At the r2SCAN+rVV10 level, Ba12Pd5Cu (C2/m) shows a total spin moment of 0.00 μB per formula unit.
At the r2SCAN level, L12-ordered Fe<sub>3</sub>Pt shows a total spin moment of 9.31 μB/formula unit.